{"compound": "rhombohedral chromium tribromide", "space_group": "R-3, No. 148", "method": "LDA+U", "total spin moment [μB per formula unit]": 3.0}
{"compound": "HfVOsAl", "space_group": "F-43m", "method": "DFT (r2SCAN)", "total spin moment [μB per formula unit]": 2.18}
{"compound": "L21 Co2NbSn", "method": "DFT (r2SCAN)", "total spin moment [μB per formula unit]": 2.99}
{"compound": "tetragonal Rb2AgFeCl6", "space_group": "I4/m, No. 87", "method": "r2SCAN+rVV10", "total spin moment [μB per formula unit]": 0.00}
{"compound": "C14 GdRu2", "method": "DFT (PBE)", "total spin moment [μB per formula unit]": 6.79}
{"compound": "tetragonal BaCdO", "space_group": "P4/nmm, No. 129", "method": "DFT (r2SCAN)", "total spin moment [μB per formula unit]": 0.00}
{"compound": "SbB2O3F3", "space_group": "Cm", "method": "r2SCAN+rVV10", "total spin moment [μB per formula unit]": 0.00}
{"compound": "orthorhombic Rb2Se3", "space_group": "Cmc21, No. 36", "method": "r2SCAN+rVV10", "total spin moment [μB per formula unit]": 0.00}
{"compound": "rhombohedral rubidium hexabromouranate(V)", "space_group": "R-3, No. 148", "method": "r2SCAN+rVV10", "total spin moment [μB per formula unit]": 0.00}
{"compound": "tetragonal Sc5Si4", "space_group": "P41212, No. 92", "method": "DFT (r2SCAN)", "total spin moment [μB per formula unit]": 0.00}
{"compound": "cubic TaRuCoNi", "space_group": "F-43m, No. 216", "method": "DFT (r2SCAN)", "remark": "another spin order may be lower", "total spin moment [μB per formula unit]": 2.19}
{"compound": "tetragonal SrMnGe", "space_group": "P4/nmm, No. 129", "method": "r2SCAN+rVV10", "total spin moment [μB per formula unit]": 0.00}
{"compound": "orthorhombic yttrium fluorosulfide", "space_group": "Cmcm, No. 63", "method": "DFT (r2SCAN)", "total spin moment [μB per formula unit]": 0.00}
{"compound": "Pb2ZnTeO6", "space_group": "Fm-3m", "method": "r2SCAN+rVV10", "total spin moment [μB per formula unit]": 0.00}
{"compound": "cubic RaZrO3", "space_group": "Pm-3m, No. 221", "method": "DFT (r2SCAN)", "total spin moment [μB per formula unit]": 0.00}
{"compound": "tetragonal RuPtIn2", "space_group": "P4/mmm, No. 123", "method": "DFT (r2SCAN)", "total spin moment [μB per formula unit]": 0.21}
{"compound": "cubic NaAcPb2", "space_group": "Fm-3m, No. 225", "method": "r2SCAN+rVV10", "total spin moment [μB per formula unit]": 0.00}
{"compound": "hexagonal Zr10Sn3Sb3", "space_group": "P-62m, No. 189", "method": "DFT (r2SCAN)", "total spin moment [μB per formula unit]": 0.00}
{"compound": "orthorhombic La2FeGe4", "space_group": "Amm2, No. 38", "method": "DFT (PBEsol)", "remark": "other calculations of this phase find no net moment", "total spin moment [μB per formula unit]": 1.70}
{"compound": "monoclinic Li3BiZn2O6", "space_group": "C2/m, No. 12", "method": "hybrid DFT (HSE06)", "total spin moment [μB per formula unit]": 0.00}
{"compound": "rhombohedral CeTh3O8", "space_group": "R-3m, No. 166", "method": "hybrid DFT (HSE06)", "total spin moment [μB per formula unit]": 0.00}
{"compound": "B6As", "space_group": "Cmcm", "method": "r2SCAN+rVV10", "total spin moment [μB per formula unit]": 0.00}
{"compound": "orthorhombic Mn3AuZn2", "space_group": "Cmmm, No. 65", "method": "r2SCAN+rVV10", "remark": "another spin order may be lower", "total spin moment [μB per formula unit]": 11.24}
{"compound": "monoclinic MgNi2Se4", "space_group": "C2/m, No. 12", "method": "r2SCAN+rVV10", "remark": "the magnetic order is undecided", "total spin moment [μB per formula unit]": 2.00}